Simulation summary

Q: What does DFT-r2SCAN give for LuBiO4 (space group I4_1/amd) (remark: doubtful: the cell is unstable against strain in DFT)?
A: The c11 is 210.7 GPa, the c12 is 49.45 GPa, the c13 is 92.14 GPa, the c33 is 299.6 GPa and the c44 is 50.77 GPa.

Q: What does DFT-r2SCAN give for LaPd3B (space group Pm-3m) (remark: doubtful: the cell is unstable against strain in DFT)?
A: The c11 is 185.7 GPa, the c12 is 112.3 GPa and the c44 is -31.09 GPa.

Q: What does SevenNet-0 (machine-learned potential) give for BaCdCu2P2 (space group P-3m1)?
A: The c11 is 120.0 GPa, the c12 is 72.29 GPa, the c13 is 56.86 GPa, the c33 is 81.31 GPa and the c44 is 8.16 GPa.

Task: estimate the PET-MAD-S 1.6 (machine-learned potential) result for AgAu5Sn2 (space group I4/mmm).
Answer: c11 96.06 GPa, c12 105.2 GPa, c13 97.65 GPa, c33 122.2 GPa and c44 9.04 GPa

Q: What does PET-OMat-S (machine-learned potential) give for AgGa2Ge (space group P4/mmm) (remark: doubtful: it relaxed to a cell whose proportions differ from the given one's by over 8%)?
A: The c11 is 61.71 GPa, the c12 is 51.43 GPa, the c13 is 50.51 GPa, the c33 is 106.8 GPa and the c44 is -1.72 GPa.

Task: estimate the revPBE result for ZnWO4 (space group P2/c) (remark: from a calculation that gave no moduli).
Answer: c11 178 GPa, c12 39.5 GPa, c13 95.8 GPa, c33 254 GPa, c44 38.4 GPa and c66 -0.8 GPa

Q: What does SevenNet-l3i5 (machine-learned potential) give for ordered AgIn0.5Ga0.5 (space group P4/mmm)?
A: The c11 is 52.73 GPa, the c12 is 70.33 GPa, the c13 is 59.18 GPa, the c33 is 75.90 GPa and the c44 is -6.92 GPa.

Task: estimate the PET-MAD-S 1.6+D3(BJ) (machine-learned potential) result for CsAgPtF6 (space group P312).
Answer: c11 33.92 GPa, c12 34.02 GPa, c13 19.19 GPa, c33 27.45 GPa and c44 10.41 GPa

Task: estimate the DFT-PBEsol result for Sr2GeTe2F2 (space group P-4m2) (remark: doubtful: the cell is unstable against strain in DFT).
Answer: c11 75.25 GPa, c12 26.50 GPa, c13 36.24 GPa, c33 66.27 GPa and c44 -25.99 GPa

Q: What does SevenNet-0+D3(BJ) (machine-learned potential) give for RbK4CuSb2 (space group R-3m)?
A: The c11 is 30.94 GPa, the c12 is 12.71 GPa, the c13 is 8.88 GPa, the c33 is 36.72 GPa and the c44 is -0.84 GPa.

Q: What does PET-OMat-S (machine-learned potential) give for CuRuSi2 (space group P4/mmm)?
A: The c11 is 250.1 GPa, the c12 is 122.9 GPa, the c13 is 113.7 GPa, the c33 is 123.5 GPa and the c44 is -115.0 GPa.